r²SCAN gives Mg₂Ni₃Ge in #194 a shear modulus of 74.5 GPa, a Young's modulus of 188 GPa, a Poisson ratio of 0.26, a density of 6.15 g/cm³, a hydrostatic bulk modulus of 131 GPa and a universal anisotropy index of 0.25. r²SCAN predicts that Ca₄SnP in #123 has a shear modulus of 24.0 GPa, a Young's modulus of 59.9 GPa, a Poisson ratio of 0.25, a density of 2.78 g/cm³, a hydrostatic bulk modulus of 39.5 GPa and a universal anisotropy index of 0.65.